Computed values

According to LDA, YB2 (I4/mmm) has a volume of the conventional unit cell (Z = 2) of 87.62 Å³.

At the rev-vdW-DF2 level, K$_2$MgH$_4$ (#139) shows a volume of the conventional unit cell (Z = 2) of 215.9 Å³.

According to PBEsol, TiGeO$_4$ (#141) has a volume of the conventional unit cell of 250.9 Å³ and a number of atoms in the cell of 24.

At the PBEsol level, KBrF2 (R-3m) shows a volume of the conventional unit cell (hexagonal axes) of 285.8 Å³ and a number of atoms in the cell of 12.

At the HSE06 level, PdPt$_3$Te$_4$ (#12) shows a volume of the conventional unit cell of 344.5 Å³ and a number of atoms in the cell of 16.

At the rSCAN level, Ga$_2$ScInN$_4$ (#10) shows a volume of the conventional unit cell of 85.63 Å³, a number of formula units Z of 1 and a volume per atom of 10.70 Å³.

At the RPBE level, GaAs shows a volume of the conventional unit cell of 195.6 Å³, a number of atoms in the cell of 8 and a volume per atom of 24.45 Å³.

At the r2SCAN level, Ag$_6$Ga$_5$ (#8) shows a volume of the conventional unit cell of 378.0 Å³ and a number of formula units Z of 2.

At the r²SCAN+D3(BJ) level, GeSe2 (P42/nmc) shows a volume of the conventional unit cell (6 atoms) of 153.5 Å³ and a volume per atom of 25.58 Å³.

According to PET-OMat-S (machine-learned potential), LaFe2P2 (I4/mmm) has a volume of the conventional unit cell of 158.8 Å³, a number of formula units Z of 2 and a volume per atom of 15.88 Å³.

At the r²SCAN+D3(BJ) level, Cd2BiSbO6 (R-3) shows a volume of the conventional unit cell (hexagonal axes, 30 atoms) of 422.1 Å³.

According to PBE, Ta$_2$NbVO$_{10}$ (#6) has a volume of the conventional unit cell of 192.8 Å³ and a number of formula units Z of 1.

According to PET-OMat-S (machine-learned potential), ZrTa$_3$Cr$_8$ (#115) has a volume of the conventional unit cell of 169.7 Å³ and a number of atoms in the cell of 12.

According to PET-MAD-S 1.6 (machine-learned potential), Lu2CrO6 (I-42m) has a volume of the conventional unit cell (18 atoms) of 229.9 Å³ and a volume per atom of 12.77 Å³.

According to PBEsol, double perovskite Sr$_2$MgMoO$_6$ (#87) has a volume of the conventional unit cell of 243.8 Å³ and a number of atoms in the cell of 20.

At the PET-OMat-S (machine-learned potential) level, Ga$_3$As$_2$Sb (#8) shows a volume of the conventional unit cell (Z = 4) of 620.8 Å³ and a volume per atom of 25.87 Å³.

At the r2SCAN level, Pd$_{15}$PtCu$_4$ (#123) shows a volume of the conventional unit cell of 286.4 Å³ and a number of formula units Z of 1.

At the PBEsol level, Sc$_5$AlIn$_2$N$_8$ (#3) shows a volume of the conventional unit cell of 179.3 Å³ and a number of formula units Z of 1.

At the PET-OMat-S (machine-learned potential) level, Li$_2$AgSn (#225) shows a volume of the conventional unit cell (16 atoms) of 277.8 Å³ and a volume per atom of 17.36 Å³.

At the HSE06 level, Li2MgTiO4 (I-4m2) shows a volume of the conventional unit cell (16 atoms) of 141.6 Å³ and a volume per atom of 8.850 Å³.

At the r²SCAN+rVV10 level, C$_{20}$H$_{32}$Cl$_2$CuN$_4$O$_{12}$ (#2) shows a volume of the conventional unit cell (71 atoms) of 642.6 Å³ and a volume per atom of 9.050 Å³.

At the PBEsol level, bismite (Bi$_2$O$_3$) shows a volume of the conventional unit cell of 325.4 Å³ and a number of formula units Z of 4.

According to r²SCAN+rVV10, BaAl2Sb2 (P63/mmc) has a volume of the conventional unit cell (10 atoms) of 315.3 Å³.

According to SevenNet-0 (machine-learned potential), YBi$_2$ScO$_6$ (#1) has a volume of the conventional unit cell (20 atoms) of 310.9 Å³.